DFT results

Q: What does DFT (r2SCAN) give for ScNiB2 [Pnma] (no spin)?
A: The density is 5.09 g/cm³, the cohesive energy is 5.93 eV/atom and the states at Fermi level is 0.38 per eV per atom.

Task: estimate the r²SCAN+rVV10 result for Nd₂Sb₃Te [P4mm].
Answer: density 7.35 g/cm³, energy above competing phases 87 meV/atom and states at Fermi level 0.51 per eV per atom

Q: What does r²SCAN+rVV10 give for LaIrSi [P4/nmm]?
A: The density is 9.23 g/cm³, the energy above competing phases is 71 meV/atom, the cohesive energy is 6.55 eV/atom and the states at Fermi level is 0.15 per eV per atom.

Task: estimate the DFT (PBE) result for Fe₂MoO₆ [P4₂/mmc].
Answer: density 1.67 g/cm³ and cohesive energy 5.33 eV/atom